1. NbPdSi [P21/m]: r2SCAN meta-GGA energy above the hull (EAH) 34 meV per atom, cohesive energy per atom 5.75 eV atom⁻¹, density of states at the Fermi energy 0.50 per eV per atom, unrenormalised electronic heat capacity coefficient 3.51 mJ/(mol K²), density 8.32 g/cm³
2. BaPd2SnSb [P21/m], (010) facet, slab thickness = 9.3 Å: PBEsol+DMFT linear specific heat coefficient γ 9.790 mJ/(mol K²)
3. Bi2Se2S [R-3m]: r2SCAN+rVV10 heat capacity at 50 K and constant volume 60.0 J/(mol K), heat capacity at 100 K and constant volume 97.5 J/(mol K), heat capacity at 200 K and constant volume 116.5 J/(mol K), heat capacity at 298 K and constant volume 121.0 J/(mol K), heat capacity at 600 K and constant volume 124.0 J/(mol K), heat capacity at 1000 K and constant volume 124.5 J/(mol K)
4. CoNiCu2 [R-3m]: PBEsol+DMFT linear specific heat coefficient γ 47.52 mJ/(mol K²)